Crystal & Symmetry & Case & Method & Remark & Result \\
\hline
inverse trirutile WV2O6 & - & Cr replacing W (Cr_W), 1 in 4 & PBEsol & - & ΔE_sub -0.18 eV \\
Zr5Pb3Se & P63/mcm, no. 193 & - & r²SCAN & - & Zr 4d orbital occupancy per atom 3.1; barycentre of the filled part of the Zr 4d band referenced to the Fermi energy -2.03 eV; Pb 6s orbital occupancy per atom 1.4; barycentre of the filled part of the Pb 6s band referenced to the Fermi energy -9.45 eV; Pb 6p orbital occupancy per atom 3.0; barycentre of the filled part of the Pb 6p band referenced to the Fermi energy -2.78 eV \\
Zn2Hg2STe3 & P3m1, no. 156 & - & HSE06 & - & formation energy per atom -0.44 eV atom⁻¹ \\
F-43m ZnTe(110) on I-42d CuAlTe2(110) & - & - & r²SCAN+rVV10 & this method missed its lab check & conduction band lineup (film measured from the substrate) -0.37 eV \\
Nb4Se3S5 & Cm, no. 8 & - & rev-vdW-DF2 & doubtful: it includes the strain energy of another functional's geometry & formation energy per atom -1.06 eV atom⁻¹ \\
InGa3PSb3 & Cm, no. 8 & - & OFR2 & - & N(E) within ~0.2 eV of EF 0.393 states/eV per atom \\
Mg3Pd3Al & R-3m, no. 166 & - & r²SCAN & - & width of the hyperbolic region 0.00 eV; mean imaginary part of the interband dielectric function from 800 to 2500 nm 45 \\
RaMgSi & P4/nmm, no. 129 & - & r²SCAN & - & reflectance (λ = 450 nm) 48 %; reflectance (λ = 550 nm) 50 %; reflectance (λ = 633 nm) 50 %; reflectance (λ = 650 nm) 50 % \\
Ge2CdBi2 & I4/mmm, no. 139 & - & PET-OMAD-S (machine-learned potential) & - & formation energy per atom 0.17 eV atom⁻¹ \\
amorphous Al42Hf36Y22 oxide & - & - & r²SCAN+rVV10 & a learned potential made the glass; this method failed its lab check; its conductivities tend to be low & κAF at 300 K 0.875 W m-1 K-1; thermal diffusivity D at T = 300 K 0.355 mm²/s \\
HgSnAs2 & I-42d & 119Sn Mössbauer spectrum & r²SCAN+rVV10 & - & isomer shift at Sn nuclei (CaSnO3 or SnO2 standard) 1.87 mm/s; ΔEQ(Sn) 0.01 mm/s; Sn quadrupolar asymmetry parameter ηQ 0.00 \\
Al2Te5 & I4/m, no. 87 & - & DD-r²SCANH & - & calculated energy gap 1.89 eV \\